Crystal; Symmetry; Functional; Result
tetragonal KNa2Au2; No. 136; r2SCAN meta-GGA; conventional cell volume (20 atoms) 516.0 Å³
orthorhombic TaW2; No. 69; rev-vdW-DF2; "volume of the unit cell 197.4 Å³; number of atoms in the cell 12"
tetragonal Ta4V13Cr3B16; No. 87; r2SCAN meta-GGA; "unit cell volume 722.9 Å³; number of formula units Z 2"
Mn5Fe; P-62m; PET-OMat-S (machine-learned potential); "unit cell volume 63.96 Å³; number of atoms in the cell 6"
rhombohedral CdZnO2; No. 160; r2SCAN+rVV10; "cell volume (hexagonal axes) 166.6 Å³; number of formula units Z 3; volume per atom 13.89 Å³"
Heusler MnCo2Si; Fm-3m; vdW-DF-cx; "volume of the conventional unit cell 173.0 Å³; number of atoms in the cell 16; volume per atom 10.81 Å³"
hexagonal SrPdP; No. 194; vdW-DF3-opt2; "conventional cell volume (6 atoms) 130.8 Å³; volume per atom 21.81 Å³"
orthorhombic Fe3PtPd2; No. 47; EAM (force field); volume of the unit cell (Z = 1) 78.86 Å³
rhombohedral ordered ZnS0.5Se0.5; No. 160; Stillinger-Weber (force field); "unit cell volume (hexagonal axes) 257.1 Å³; number of atoms in the cell 12"
Mg2TeS5; C2/c; GGA-PBEsol; cell volume (32 atoms) 684.0 Å³
Ca2Pb3Bi2O2; P-4m2; MACE-MPA-0 (machine-learned potential); "volume of the unit cell 240.0 Å³; number of atoms in the cell 9"
LiY2CuSe4; Pmc21; r2SCAN meta-GGA; unit cell volume (16 atoms) 385.3 Å³
tetragonal Na3H2F; No. 139; DFT-LDA; cell volume V (Z = 2) 148.2 Å³
tetragonal Co2Zn2Ga; No. 127; r2SCAN meta-GGA; "cell volume 132.6 Å³; number of atoms in the cell 10"
HfSc3Ga4Sb4; I4mm; HSE06 hybrid DFT; cell volume (24 atoms) 527.4 Å³
cubic BaNbO3; -; r2SCAN meta-GGA; "cell volume V 68.95 Å³; number of formula units Z 1; volume per atom 13.79 Å³"
orthorhombic TiRu; No. 62; r2SCAN+rVV10; "unit cell volume 117.8 Å³; number of atoms in the cell 8; volume per atom 14.73 Å³"
orthorhombic Ca2AlF7; No. 62; r2SCAN+rVV10; "volume of the unit cell 504.0 Å³; number of atoms in the cell 40; volume per atom 12.60 Å³"
rhombohedral MgSnN2; No. 160; AM05; "unit-cell volume (hexagonal axes, 12 atoms) 173.6 Å³; volume per atom 14.47 Å³"
Zn3O2Se; P1; r2SCAN+rVV10; "volume of the unit cell 1190 Å³; number of formula units Z 13; volume per atom 15.26 Å³"
cubic BaLaZr2O6; No. 225; DFT-LDA; unit-cell volume (40 atoms) 560.2 Å³
trigonal HgZn5Se2Te4; No. 156; Stillinger-Weber (force field); "unit cell volume 327.9 Å³; number of formula units Z 1; volume per atom 27.32 Å³"
η-Ti4Ni2O; -; GGA-PBEsol; volume of the unit cell (Z = 16) 1398 Å³
hexagonal BiTeF; No. 186; r2SCAN meta-GGA; unit-cell volume (Z = 2) 167.4 Å³